Calculated properties

When V₃MoCr₂ [P4/mmm, #123] is calculated with DFT-r2SCAN (remark: metallic, and in good metals electrons carry most of the heat), the bulk over shear modulus is 2.27, the longitudinal sound speed is 5.75 km/s, the transverse sound speed is 3.03 km/s, the mean sound speed is 3.39 km/s, the Debye temperature is 425 K and the minimum lattice thermal conductivity is 1.2 W/(m K).
When KLaSn₂O₆ [P4/mmm, #123] (-1.2% [100] uniaxial strain) is calculated with vdW-DF-cx, the energy relative to the unstrained cell is 1.607 meV/atom and the uniaxial stress, positive in tension is -3.170 GPa.